Simulation summary

formula  space group  method  remark  alloy formation enthalpy from the C2 parent compounds CaZrSi$_{2}$O$_{7}$ and CaZrGe$_{2}$O$_{7}$ [meV/atom]
CaZrSiGeO$_{7}$  P1, no. 1  rigid-ion Morse (force field)  doubtful: the cell and its end members may not have kept one structure  -0.001